Calculated properties

## Tl2NaRhF6 in No. 225
r2SCAN+rVV10 results
volume of the unit cell (40 atoms): 594.8 Å³

## Cs3Ge2I7 in No. 139
r2SCAN+rVV10 results
volume of the unit cell: 1052 Å³
number of formula units Z: 2

## Co2NiCu in No. 44
EAM (force field) results
volume of the unit cell: 90.13 Å³
number of formula units Z: 2
volume per atom: 11.27 Å³

## hafnium indium carbide MAX phase
GGA-PBEsol results
volume of the unit cell: 137.8 Å³
number of atoms in the cell: 8
volume per atom: 17.22 Å³

## Sc3PtNi2 in No. 123
r²SCAN results
volume of the unit cell: 97.91 Å³
number of atoms in the cell: 6
volume per atom: 16.32 Å³

## Li3PtGe2 in No. 164
r²SCAN results
volume of the unit cell (Z = 1): 83.88 Å³
volume per atom: 13.98 Å³

## SrMg4Ag5 in P4/mmm
r²SCAN results
volume of the unit cell (Z = 1): 201.5 Å³

## zinc metasilicate in No. 8
SevenNet-l3i5+D3(BJ) (machine-learned potential) results
volume of the unit cell (Z = 4): 200.2 Å³